Simulation summary

formula & space group & case & method & result \\
\hline
rock-salt CNb & Fm-3m, #225 & (001) biaxial strain, ε_∥ = +3%, ε_⊥ = 0 & PBE & bulk resistivity × MFP, basal plane 7.543 10⁻¹⁶ Ω m²; ρ_0λ along c 7.353 10⁻¹⁶ Ω m²; energy difference ΔE with respect to the unstrained lattice 44.15 meV per atom; average of the two in-plane principal stresses (tension taken as positive) 19.50 GPa \\
alpha-Ti & - & - & PW91 & bulk resistivity × MFP, basal plane 12.71 10⁻¹⁶ Ω m²; ρ_0λ along c 10.09 10⁻¹⁶ Ω m² \\